First-principles data

orthorhombic ScCuOTe (space group Pmm2); PBE; cell volume V (Z = 1) 74.67 Å³
tetragonal ZrTe4 (space group P4/mcc); r²SCAN+rVV10; cell volume V (10 atoms) 315.1 Å³
monoclinic HfTiGe2Si2 (space group C2); PBE; cell volume V 194.5 Å³; number of formula units Z 2
orthorhombic BaLaCuTeSe2 (space group Cmcm); HSE06; cell volume V 747.6 Å³; number of atoms in the cell 24
monoclinic ZrNbV4Ir2 (space group Pm); PBEsol; cell volume V (Z = 1) 118.4 Å³; volume per atom 14.80 Å³
rhombohedral K3Sc4S8 (space group R-3m); r2SCAN; cell volume V (hexagonal axes, Z = 3) 1089 Å³
tetragonal Pb2SSe (space group P4/mmm); PET-OMat-S (machine-learned potential); cell volume V (4 atoms) 114.4 Å³
monoclinic BaNbReO7 (space group P21); r2SCAN; cell volume V 322.2 Å³; number of atoms in the cell 20